First-principles data

Formula & Space group & System & Functional & Largest shift of a host atom [Å] \\
\hline
HfWTi$_2$O$_8$ & C2/m & neutral interstitial Li, periodic cell with 36 atoms & r²SCAN & 0.157 \\
HfTi2GeO8 & Pm & neutral H interstitial, 24-atom cell & r²SCAN & 0.442 \\
GdNiBi & F-43m & neutral Ni self-interstitial, periodic cell with 24 atoms & GGA-PBEsol & 0.049 \\